PBEsol run on MgPd3Ni2 in P-3m1 finished: conventional cell volume = 80.20 Å³, number of formula units Z = 1